Task: estimate the DFT-r2SCAN result for RbEuCr2O8 (C2/m).
Answer: E_form -2.25 eV per atom

Task: estimate the r2SCAN+rVV10 result for FrK2Cu3As2 (R-3m).
Answer: per-atom electron population of the occupied K(3p) states 6.0, centre of gravity of the occupied K 3p states with respect to the top of the valence band -14.55 eV, per-atom electron population of the occupied Cu(3d) states 9.8, centre of gravity of the occupied Cu 3d states with respect to the top of the valence band -1.96 eV, per-atom electron population of the occupied As(4s) states 1.7 and centre of gravity of the occupied As 4s states with respect to the top of the valence band -10.21 eV